DFT results

RuCo5Ni [Cm] / vdW-DF-cx (remark: another spin order may be lower) / total magnetic moment per formula unit: 8.06 μB
HgCr2S4 [Fd-3m] / AM05 / net moment: 5.98 μB per formula unit
KOsF6 [R-3m] / HSE06 (remark: another spin order may be lower) / net magnetic moment per formula unit: 3.00 μB
MnIr2Ni6 [P-1] / LDA (remark: not the ground state) / magnetic moment: 2.92 μB per formula unit
TbAl4 [Imma] / r2SCAN (remark: 4f moments left out) / magnetic moment: 0.00 μB/formula unit
Zr3Ti2Ga3 [P63/mcm] / r2SCAN (remark: the magnetic order is undecided) / magnetic moment: 1.79 μB per formula unit
NaLuS2 [R-3m] / HSE06 / total spin moment: 0.00 μB/formula unit
K3AlTe3 [P21/c] / r2SCAN+rVV10 / total spin moment: 0.00 μB/formula unit
GdNi2As2 [I4/mmm] / r2SCAN / magnetic moment: 0.00 μB per formula unit
PKU-5 (Al4B6O15) / r2SCAN / total spin moment per formula unit: 0.00 μB
NbO2Br [Ama2] / r2SCAN+rVV10 / net moment: 0.00 μB per formula unit
Y2ZnB2 [Cmmm] / r2SCAN / magnetic moment per formula unit: 0.53 μB
PbLaBi3Si3O13 [P63] / r2SCAN / net magnetic moment per formula unit: 0.00 μB
CuHgInTe3 [Cm] / r2SCAN+rVV10 / magnetic moment: 0.00 μB/formula unit
KCuTcCl6 [P-31c] / r2SCAN+rVV10 / magnetic moment: 0.00 μB/formula unit
CePu2Br6 [C2/m] / r2SCAN+rVV10 / total spin moment: 14.00 μB/formula unit